Simulation summary

DFT-PBEsol gives C3Ge5 in Cm a unit-cell volume (16 atoms) of 230.2 Å³ and a volume per atom of 14.38 Å³.

r²SCAN+rVV10 gives HfPt2Se8Sn in C2/m a unit cell volume (Z = 2) of 565.9 Å³ and a volume per atom of 23.58 Å³.

DFT-PBEsol predicts that HgSnAsSb in R3m has a cell volume (hexagonal axes, 12 atoms) of 373.3 Å³.

DFT-HSE06 predicts that Li7Cu in Cmmm (remark: doubtful: it relaxed to a cell whose proportions differ from the given one's by over 8%) has a unit cell volume of 289.9 Å³, a number of atoms in the cell of 16 and a volume per atom of 18.12 Å³.

DFT-PBEsol gives SiTi in P4/mmm a volume of the unit cell (2 atoms) of 28.09 Å³.

r²SCAN+rVV10 gives MoTa2 in I4/mmm a unit cell volume of 101.8 Å³ and a number of formula units Z of 2.

r²SCAN+rVV10+SOC gives Al4AsNP2 in Pmm2 a unit cell volume of 142.4 Å³ and a number of atoms in the cell of 8.

PET-MAD-S 1.6 (machine-learned potential) predicts that AuGeSc in P63mc has a conventional cell volume of 112.0 Å³ and a number of formula units Z of 2.

DFT-r2SCAN gives AsGaIn4P4 in R3m a volume of the conventional unit cell (hexagonal axes) of 754.3 Å³ and a number of formula units Z of 3.

DFT (LDA) gives CdN2Si in P-6m2 a cell volume of 55.39 Å³, a number of formula units Z of 1 and a volume per atom of 13.85 Å³.

PET-MAD-S 1.6 (machine-learned potential) predicts that Sr5SeS3Te in Cm has a cell volume (20 atoms) of 602.8 Å³.

DFT-PBEsol predicts that AlGaIn6P8 in Pm has a cell volume of 385.2 Å³, a number of formula units Z of 1 and a volume per atom of 24.08 Å³.

DFT-r2SCAN gives Fe2V3 in P4/mmm a unit cell volume of 127.4 Å³ and a number of atoms in the cell of 10.

DFT-PBEsol gives V2RhC in R-3m a volume of the conventional unit cell (hexagonal axes, 12 atoms) of 134.3 Å³.

Hartree-Fock+SOC gives IrKO2 in P-3m1 a volume of the unit cell of 54.62 Å³, a number of formula units Z of 1 and a volume per atom of 13.65 Å³.

HSEsol predicts that BaSrI4 in Pca21 has a unit cell volume (24 atoms) of 1036 Å³.

SCAN predicts that BiSbSe5Sn2 in Cm has a cell volume (18 atoms) of 524.1 Å³.

PET-OMat-S (machine-learned potential) predicts that AgAsSe2 in P4/mmm has a volume of the unit cell (4 atoms) of 85.74 Å³.

DFT-r2SCAN gives Au2Ce2GeZn in Pmc21 a unit cell volume (Z = 2) of 269.9 Å³ and a volume per atom of 22.49 Å³.

DFT-r2SCAN predicts that F6NaP in Fm-3m has a unit-cell volume (Z = 4) of 467.2 Å³ and a volume per atom of 14.60 Å³.

rVV10 predicts that BeBr2 in Ibam has a unit-cell volume of 315.2 Å³ and a number of formula units Z of 4.

r²SCAN-L predicts that CaZnGa2 in R-3m has a conventional cell volume (hexagonal axes, Z = 3) of 250.3 Å³ and a volume per atom of 20.86 Å³.

DFT-PBE predicts that In2Ga3PSb4 in R3m has a conventional cell volume (hexagonal axes) of 921.0 Å³ and a number of formula units Z of 3.

rVV10 predicts that Pd has a unit-cell volume (4 atoms) of 63.12 Å³ and a volume per atom of 15.78 Å³.

DFT-r2SCAN predicts that O24SiTc7 in Pm-3m has a cell volume of 405.1 Å³ and a number of atoms in the cell of 32.

r²SCAN+D3(BJ)-ATM predicts that MoZr in P4/nmm has a unit cell volume (4 atoms) of 75.14 Å³.

r²SCAN+rVV10 predicts that InSe3TlZn in P21/m has a volume of the conventional unit cell of 317.8 Å³, a number of formula units Z of 2 and a volume per atom of 26.48 Å³.

r²SCAN+rVV10 gives C17H15CdNO6 in C2/c a unit-cell volume of 1499 Å³ and a number of atoms in the cell of 160.

r²SCAN+D3(BJ)-ATM predicts that Cs2PoBrCl5 in I4mm has a unit cell volume (18 atoms) of 602.0 Å³.

DFT-r2SCAN gives LuOs2Ta in Pm-3m a unit cell volume (16 atoms) of 273.0 Å³ and a volume per atom of 17.06 Å³.

r²SCAN+D3(BJ) predicts that GaSb in I-4m2 has a conventional cell volume of 113.5 Å³ and a number of formula units Z of 2.

MACE-MPA-0 (machine-learned potential) predicts that CoCu3Al3 in R3m has a unit-cell volume (hexagonal axes) of 271.7 Å³ and a number of atoms in the cell of 21.